First-principles data

r2SCAN+rVV10 predicts that the orthorhombic Ag3Sn(001)/cubic LaSe(100) interface has a work of separation of 1.38 J/m², a shortest distance across of 3.19 Å and a contact potential of 2.16 eV. r²SCAN predicts that monoclinic SnMgP2O8 (C2/m) (+0.5% biaxial strain parallel to (010)) (remark: doubtful) has a hole mass (harmonic mean over directions) of 2.050 m_e. HSE gives cubic CdRa2SeO6 (Fm-3m) a lowest optical phonon at the zone centre (negative if imaginary) of 97.97 cm⁻¹. DFT-LDA predicts that the (0001) surface of hcp Co (P63/mmc) (13.9 Å film) has a density of states within about 0.2 eV of the Fermi level of 0.890 states/eV per atom, a spin polarisation near the Fermi level of -53.63 %, a largest spin moment on one atom of 1.682 μB, a magnetocrystalline anisotropy (positive for an easy axis) of 0.028 meV/atom, a magnetocrystalline anisotropy per area of the film (positive for an easy axis) of 0.616 mJ/m² and an orbital moment of the most magnetic element of 0.066 μB. r2SCAN shifted to the HSE06 gap predicts that trigonal VPaSiO6 (P312) has a refractive index at 589 nm (across c) of 2.20 and a refractive index at 589 nm (along c) of 2.22. r2SCAN+rVV10 with HSE06 band edges predicts that orthorhombic BiInO3(010) covered by hexagonal MoC(10-10) (remark: this method failed a lab check: a barrier's change between two metals on one substrate) has a hole barrier of 2.20 eV. r²SCAN gives Cs2Tl4O7 (P-31m) an energy above hull of 14 meV/atom, a cohesive energy of 3.24 eV/atom, a density of 8.50 g/cm³ and a formation energy with spin-orbit coupling of -0.943 eV/atom. r²SCAN gives orthorhombic ordered In0.5Ga0.5S (Pmn2_1) (-1.6% uniaxial strain parallel to [010]) a lowest optical phonon at the zone centre (negative if imaginary) of 50.52 cm⁻¹, a mean lattice thermal conductivity at 300 K of 6.922 W/(m K) and a mean lattice thermal conductivity at 300 K with a single isotope of each element of 6.965 W/(m K).